HfGeTe₄ (Pmn2₁) / HSE06+D3 / volume of the conventional unit cell (12 atoms) 346.8 Å³ / volume per atom 28.90 Å³
ZrFeGa₅ intermetallic (P4/mmm) / WC / volume of the conventional unit cell (Z = 1) 111.0 Å³
sodium zirconium selenide (Na₂ZrSe₃) (P-1) / DFT-PBEsol / volume of the conventional unit cell (12 atoms) 281.5 Å³
zirconium titanium oxide (Zr₃TiO₈) (P-1) / DFT-HSE06 / cell volume V (24 atoms) 271.4 Å³
Au₂CuIn intermetallic (P4/mmm) / MACE-MPA-0 (machine-learned potential) / conventional cell volume (Z = 1) 70.01 Å³
silver tin hydride (Ag₂SnH₆) (P-3m1) / DFT-r2SCAN / volume of the unit cell 122.4 Å³ / number of atoms in the cell 9
CuZnGaSe3 (Cc) / DFT-r2SCAN / unit cell volume 531.6 Å³ / number of atoms in the cell 24
calcium arsenide (CaAs₂) (P2₁/m) / DFT-PBEsol / cell volume V 132.4 Å³ / number of formula units Z 2
Cu₅HgSbO₆ (P-31c) / DFT-PBE / unit cell volume (Z = 2) 331.9 Å³
yttrium gold germanide (YAuGe) (P6₃mc) / DFT-PBE / cell volume V 127.4 Å³ / number of atoms in the cell 6
CaLaNO (R3m) / DFT-r2SCAN / volume of the conventional unit cell (hexagonal axes, 12 atoms) 198.7 Å³
ZrPtNi4 (F-43m) / DFT-PBEsol / cell volume (Z = 4) 300.1 Å³
tantalum nitride (TaN) (P6₃/mmc) / DFT-r2SCAN (remark: doubtful) / unit cell volume (4 atoms) 42.60 Å³
LaPdZnGa₂ intermetallic (I-4m2) / DFT-PBEsol / cell volume V 190.8 Å³ / number of formula units Z 2 / volume per atom 19.08 Å³
ruthenium silicide (RuSi₂) (Fm-3m) / MS2 / cell volume V (12 atoms) 180.9 Å³
vanadium oxide (VO₂) (Pna2₁) / r2SCAN+U / cell volume 131.6 Å³ / number of atoms in the cell 12
CaGa₃Al intermetallic (I4mm) / PET-OMAD-S (machine-learned potential) / unit cell volume (Z = 2) 199.0 Å³ / volume per atom 19.90 Å³
ScHfCu₂Al₄ intermetallic (Amm2) / DFT-r2SCAN / volume of the unit cell 256.8 Å³ / number of atoms in the cell 16 / volume per atom 16.05 Å³
MgMo₂Ga₄ intermetallic (I4/mmm) / DFT-r2SCAN / volume of the conventional unit cell (Z = 2) 226.5 Å³ / volume per atom 16.18 Å³
iron vanadium oxide (FeVO₄) (F222) / r2SCAN+rVV10 / unit cell volume 259.8 Å³ / number of formula units Z 4
MnCoSn₄ intermetallic (P4/mcc) / DFT-r2SCAN / volume of the conventional unit cell 239.3 Å³ / number of formula units Z 2
BeCO₃ (P-6) / DFT-PBE / volume of the conventional unit cell (5 atoms) 101.9 Å³
21R-SiC (R3m) / DFT (LDA) / cell volume V (hexagonal axes) 430.8 Å³ / number of formula units Z 21
Sn5S8Se2 (P3m1) / DFT (LDA) / unit cell volume (15 atoms) 335.9 Å³ / volume per atom 22.39 Å³